Simulation summary

At the DFT (r2SCAN) level, CuGaAl2O5 (space group Pmmm) shows a unit cell volume (9 atoms) of 98.64 Å³. At the DFT (PBEsol) level, YScIn2N4 (space group Cmmm) shows a unit cell volume of 202.9 Å³, a number of atoms in the cell of 16 and a volume per atom of 12.68 Å³. According to DFT (PBE), Zn5S4Se (space group R3m) has a unit cell volume (hexagonal axes) of 625.4 Å³ and a number of formula units Z of 3. At the PET-MAD-S 1.6+D3(BJ) (machine-learned potential) level, Bi2OS2 (space group P4/nmm) shows a unit cell volume of 216.4 Å³ and a number of formula units Z of 2. According to DFT (r2SCAN), Rb5Cd2Tl11 (space group Amm2) has a conventional cell volume (36 atoms) of 1323 Å³. At the PET-OMat-S (machine-learned potential) level, Cs3RbCl4 (space group I4/mmm) shows a cell volume of 577.1 Å³ and a number of formula units Z of 2. At the DFT-LDA level, SrAu2 (space group Fd-3m) shows a unit cell volume of 521.7 Å³ and a number of atoms in the cell of 24. At the hybrid DFT (HSE06) level, CsNaTlBi (space group R3m) shows a cell volume (hexagonal axes, 12 atoms) of 503.4 Å³. At the DFT (r2SCAN) level, Ir3PtB (space group P3m1) shows a unit cell volume (Z = 1) of 65.20 Å³ and a volume per atom of 13.04 Å³. At the DFT (PBEsol) level, CoNiPt6Si8 (space group Cm) shows a cell volume (Z = 2) of 449.6 Å³ and a volume per atom of 14.05 Å³. According to DFT (r2SCAN), Ca2Ni3PdGe2P2 (space group C2) has a unit cell volume of 317.2 Å³ and a number of formula units Z of 2. According to r2SCAN+rVV10, NiAs-type MgTe has a volume of the unit cell (Z = 2) of 104.0 Å³. At the PET-OMAD-S (machine-learned potential) level, C15 TaV2 (space group Fd-3m) shows a cell volume V of 350.1 Å³, a number of atoms in the cell of 24 and a volume per atom of 14.59 Å³. According to HSE06+D3(BJ), C42H24N16Se2 (space group P-1) has a conventional cell volume of 964.5 Å³, a number of atoms in the cell of 84 and a volume per atom of 11.48 Å³. According to DFT (PBEsol), La4Pt (space group P2/m) has a volume of the conventional unit cell (5 atoms) of 165.0 Å³ and a volume per atom of 32.99 Å³. At the DFT (r2SCAN) level, Ta5W4 (space group I4/mmm) shows a volume of the unit cell (18 atoms) of 305.3 Å³.